DFT results

P42/mnm IrO2(110) on I41/amd Mo2N(001) by r²SCAN+rVV10 -> W_sep 3.92 J/m², shortest interatomic distance across the interface 1.91 Å, contact potential Vc 2.47 eV
Cu₂Mg₂Sr₃As₄ in P3̄m1, #164, lithium substitutional on strontium (Li_{Sr}), 2c site (0, 0, 0.27), most favorable growth conditions for this defect by r²SCAN with HSE06 band edges -> formation energy ΔEf with the Fermi level at the center of the bandgap 0.18 eV
CuPtNbMg in F4̄3m, #216 by r2SCAN -> unscreened Drude plasma frequency ħω_p 1.53 eV, lowest plasmon energy 13.91 eV, −ε′/ε″ (633 nm) 0.25, solar absorptance at zero transmittance 41 %, visible light transmittance of a 10 nm film 26 %, average interband contribution to Im(ε) in the 800–2500 nm range 43
Sr₂GeAsN in P2₁/m, #11, calculated at 600 K by r2SCAN -> lattice thermal conductivity (kL) 1.3 W/(m K), κL (isotopically pure) 1.3 W/(m K), lattice thermal conductivity κL for 100 nm grains 1.2 W/(m K), lattice contribution to the thermal diffusivity 0.77 mm²/s, heat capacity at constant volume (Cv) 1.71 MJ/(m³ K), anharmonic phonon line width in % of frequency (heat-capacity-weighted average) 4.8
cubic C(100) deposited on rhombohedral CaGa₂As₂(101̄4) by r²SCAN+rVV10 -> W_sep 1.46 J/m², shortest interatomic distance across the interface 1.97 Å, interfacial dipole energy 1.92 eV
PdNbTa in P4/nbm, #125, 2/2 superlattice by SevenNet-l3i5 (machine-learned potential) -> formation energy from the elements -0.10 eV atom⁻¹
ZnWTi₂ in P4/mmm, #123 by r2SCAN -> DOS(EF) (with SOC) 0.81 per eV per atom, binding energy per atom relative to free atoms (SOC included) 4.72 eV atom⁻¹
Cd₂SeS in P3m1, #156 by r²SCAN+rVV10 shifted to the HSE06 gap -> calculated E_onset − Eg 0.05 eV, photon energy hν at the 10 per micron onset of direct absorption 3.40 eV, 589 nm absorption coefficient due to k-conserving transitions 3.9 per μm, ideal solar conversion efficiency of a 0.5 micron thick PV cell without phonon-assisted absorption 26.1 %
Rh₄Co in I4/m, #87 by PBEsol+DMFT -> largest paramagnetic-state d-shell local moment at long times 1.028 μ_B, highest instantaneous on-site magnetic moment of the d electrons 1.766 μ_B, quasiparticle mass renormalization 1.757
ScAg₂YSe₄ in P2/m, #10 by r2SCAN -> second-order elastic constant C46 -8.5 GPa
Al₄GaSb₃As₂ in R3m, #160 by r2SCAN -> formation energy from the elements -0.34 eV atom⁻¹
VMgNaCl₆ in P3̄1c, #163 by r²SCAN+U -> 300 K effective density of valence-band states NV 4.3e+20 cm^-3, splitting between the top valence band and the next same-spin band 0.00 eV, energy offset to the valence-band maximum of the other spin channel 0.93 eV